Calculated properties

When BaNiSi (P2<sub>1</sub>3, no. 198) is calculated with DFT (r2SCAN), the E<sub>hull</sub> is 25 meV/atom, the E<sub>coh</sub> is 4.30 eV atom⁻¹, the DOS(E<sub>F</sub>) is 0.23 per eV per atom, the bare electronic specific heat coefficient γ is 1.62 mJ/(mol K²) and the crystallographic density D<sub>x</sub> is 5.50 g cm⁻³. We ran PBEsol+DMFT on VPt3 (Pm-3m) and found that its electronic specific heat coefficient is 40.52 mJ/(mol K²). When La2RhZn3Ge4 (P-4m2) is calculated with DFT (r2SCAN), the E<sub>hull</sub> is 68 meV/atom, the E<sub>coh</sub> is 3.92 eV atom⁻¹, the DOS(E<sub>F</sub>) is 0.45 per eV per atom, the bare electronic specific heat coefficient γ is 10.5 mJ/(mol K²) and the crystallographic density D<sub>x</sub> is 7.43 g cm⁻³. We ran DFT (r2SCAN) on La<sub>6</sub>Rh<sub>3</sub>Pt (P2<sub>1</sub>/m, no. 11) and found that its E<sub>hull</sub> is 17 meV/atom, its E<sub>coh</sub> is 5.33 eV atom⁻¹, its DOS(E<sub>F</sub>) is 0.72 per eV per atom, its bare electronic specific heat coefficient γ is 17.0 mJ/(mol K²), its crystallographic density D<sub>x</sub> is 7.67 g cm⁻³ and its ΔH<sub>f</sub> (incl. SOC) is -0.764 eV atom⁻¹. When Ga<sub>3</sub>CrTe<sub>6</sub> (P-31m, no. 162) is calculated with PET-OMat, harmonic, at constant volume, on a structure that the potential relaxed and DFT didn't, the harmonic heat capacity at 298 K by a learned potential is 241 J/(mol K). We ran DFT (r2SCAN) on Ca2SnIrO6 (P21/c) and found that its vibrational entropy at 50 K is 9 J/(mol K), its vibrational entropy at 100 K is 44 J/(mol K), its vibrational entropy at 200 K is 126 J/(mol K), its vibrational entropy at 298 K is 197 J/(mol K), its vibrational entropy at 600 K is 350 J/(mol K) and its vibrational entropy at 1000 K is 472 J/(mol K). When BaLaIr<sub>4</sub>Ge<sub>4</sub> (P4/mmm, no. 123) is calculated with DFT (r2SCAN), the E<sub>hull</sub> is 28 meV/atom, the E<sub>coh</sub> is 5.76 eV atom⁻¹, the DOS(E<sub>F</sub>) is 0.50 per eV per atom, the bare electronic specific heat coefficient γ is 11.7 mJ/(mol K²), the crystallographic density D<sub>x</sub> is 11.13 g cm⁻³ and the ΔH<sub>f</sub> (incl. SOC) is -0.739 eV atom⁻¹. When Zn2SnAs3 (Cc) is calculated with r2SCAN+rVV10, the E<sub>hull</sub> is 64 meV/atom, the E<sub>coh</sub> is 2.84 eV atom⁻¹, the DOS(E<sub>F</sub>) is 0.35 per eV per atom, the bare electronic specific heat coefficient γ is 4.92 mJ/(mol K²), the crystallographic density D<sub>x</sub> is 5.52 g cm⁻³ and the ΔH<sub>f</sub> (incl. SOC) is -0.168 eV atom⁻¹. When the (10-10) surface of Sr2Ni3 (P-3m1) (3.5 Å film) is calculated with PBEsol+DMFT, the electronic specific heat coefficient is 87.55 mJ/(mol K²). When LaIrPN (P4/nmm, no. 129) is calculated with DFT (r2SCAN), the E<sub>hull</sub> is 0.0 meV/atom, the E<sub>coh</sub> is 6.10 eV atom⁻¹, the DOS(E<sub>F</sub>) is 0.21 per eV per atom, the bare electronic specific heat coefficient γ is 1.96 mJ/(mol K²), the crystallographic density D<sub>x</sub> is 9.83 g cm⁻³ and the ΔH<sub>f</sub> (incl. SOC) is -1.282 eV atom⁻¹. We ran r2SCAN+DMFT at 600 K with a fixed double counting on Cr<sub>3</sub>GeC (Cmcm, no. 63) (double counting: fixed, bands: r2scan, kelvin: 600) and found that its magnetic-ion contribution to the states at the poorer edge of the DMFT gap (0 if there is no gap or a wide band sets it) is 0.00 % and its electronic heat capacity coefficient by DMFT is 27.0 mJ/(mol K²). We ran DFT (r2SCAN) on Mn<sub>5</sub>Si<sub>2</sub> (P4<sub>1</sub>2<sub>1</sub>2, no. 92) and found that its vibrational entropy at 50 K is 8.4 J/(mol K), its vibrational entropy at 100 K is 44.1 J/(mol K), its vibrational entropy at 200 K is 122.5 J/(mol K), its vibrational entropy at 298 K is 182.0 J/(mol K), its vibrational entropy at 600 K is 296.8 J/(mol K) and its vibrational entropy at 1000 K is 384.3 J/(mol K). We ran DFT (r2SCAN) on VNi<sub>3</sub>Pt<sub>3</sub> (P6<sub>3</sub>/m, no. 176) and found that its E<sub>hull</sub> is 40 meV/atom, its E<sub>coh</sub> is 5.39 eV atom⁻¹, its DOS(E<sub>F</sub>) is 1.01 per eV per atom, its bare electronic specific heat coefficient γ is 16.59 mJ/(mol K²), its crystallographic density D<sub>x</sub> is 14.79 g cm⁻³ and its ΔH<sub>f</sub> (incl. SOC) is -0.284 eV atom⁻¹. We ran r2SCAN+rVV10 on HgC<sub>4</sub>N<sub>2</sub>H<sub>4</sub>Cl<sub>2</sub> (C2/m, no. 12) and found that its vibrational entropy at 50 K is 40 J/(mol K), its vibrational entropy at 100 K is 94 J/(mol K), its vibrational entropy at 200 K is 173 J/(mol K), its vibrational entropy at 298 K is 230 J/(mol K), its vibrational entropy at 600 K is 364 J/(mol K) and its vibrational entropy at 1000 K is 490 J/(mol K). We ran r2SCAN, harmonic on Pr7Ni8AlBi8 (F-43m) and found that its ratio of upper to lower edge energy of the lowest-energy phonon gap with the r2SCAN meta-GGA (taken as 1 if gapless) is 1.27, its E<sub>ZPE</sub> (r2SCAN) is 21.8 meV/atom and its r2SCAN phonon entropy S<sub>ph</sub>(298 K) is 1001 J/(mol K). When Cr<sub>3</sub>Ni<sub>3</sub>Rh<sub>2</sub> (Immm, no. 71) is calculated with DFT (r2SCAN), the E<sub>hull</sub> is 60 meV/atom, the E<sub>coh</sub> is 4.43 eV atom⁻¹, the DOS(E<sub>F</sub>) is 0.86 per eV per atom, the bare electronic specific heat coefficient γ is 16.24 mJ/(mol K²) and the crystallographic density D<sub>x</sub> is 9.08 g cm⁻³.